Computed values

When Pt3CuAl3 in R3m is calculated with EAM (force field) (remark: doubtful: it relaxed to a cell whose proportions differ from the given one's by over 8%), the lowest zone-center optical phonon frequency (negative if imaginary) is 41.31 cm⁻¹.
We ran rVV10 on C3H9In in P42/n (at 4.5 GPa) and found that its lowest zone-center optical phonon frequency (negative if imaginary) is -116.2 cm⁻¹.
When NaTaN2 in R-3m (at 2.5 GPa) is calculated with PBEsol, the lowest zone-center optical phonon frequency (negative if imaginary) is 83.58 cm⁻¹.
We ran PET-OMat-S (machine-learned potential) on Ta8In in I4/mmm and found that its lowest zone-center optical phonon frequency (negative if imaginary) is 62.06 cm⁻¹.